Simulation summary

r²SCAN+rVV10 gives La3AgN in Cmcm a closest La–N contact distance of 2.55 angstrom and a closest La–Ag contact distance of 3.21 angstrom.
DFT (r2SCAN) gives CuAl₂Se₄ in P4̄2m a computed bandgap of 0.0 eV.
HSE06 + SOC predicts that electrons as charge carriers in 2H-WS₂ in P6₃/mmc has a maximum PF/τ at 300 K with a Seebeck coefficient of at least 100 μV/K in magnitude of 30 ×10¹⁰ W/(m K² s).
DFT (r2SCAN) gives Al2S3 in Cc (at 600 K) a lattice thermal conductivity κL in the a direction of 6.1 W/m-K, a κ_lat (b axis) of 4.8 W/m-K and a lattice thermal conductivity along the c axis of 6.2 W/m-K.